compound & theory & result \\
\hline
{Ca11Lu1}[Sc7Mg1](Si12)O48 (dopant: Ce) & VASP (PBE) & a_host 12.322 Å; energy of the emitted photon 2.413 eV; vibrational linewidth at 300 K 220 meV \\
{Ca9Y3}[Al3Mg3Sc2](Si12)O48 (dopant: Ce) & DFT-PBEsol & a_host 12.010 Å \\